Simulation summary

We ran DFT (r2SCAN) on CoNi2PtN (space group P4/mmm) and found that its ΔH_f is -0.03 eV per atom.
When a statistically disordered mixed crystal of Zn₀.₆₂₅Mg₀.₃₇₅GeO₃ (space group R3̄, No. 148) is calculated with hybrid DFT (HSE06), the calculated SOC-corrected band gap is 4.85 eV, the calculated E_g (direct) is 5.10 eV and the calculated bandgap bowing coefficient b is 0.59 eV.
When Ti₆Sn₂Si (space group P6̄2m, No. 189) is calculated with DFT (r2SCAN) (remark: metallic, and in good metals electrons carry most of the heat), the Wiedemann–Franz estimate of κ_e at T = 300 K is 18 W/m-K, the bulk-to-shear modulus ratio is 1.93, the longitudinal speed of sound is 6.00 km s⁻¹, the shear-wave speed c_s is 3.32 km s⁻¹, the mean sound velocity v_m is 3.70 km s⁻¹, the Θ_D is 421 K and the κ_ph,min is 1.0 W/m-K.
Experiment gives AgCl (Fm-3m) a longitudinal speed of sound of 3.132 km/s (rock salt, 293 K, Hill average of single-crystal constants, ultrasonic pulse), a transverse speed of sound of 1.194 km/s (rock salt, 295 K, Hill average of single-crystal elastic constants, ultrasonic pulse) and a Debye temperature of 180 K (calorimetric, Debye fit near T = 0.3 theta). We ran DFT-PBEsol on rock-salt silver monochloride and found that its sound velocity, longitudinal is 3.37 km s⁻¹, its transverse sound velocity is 1.15 km s⁻¹ and its Θ_D is 138 K.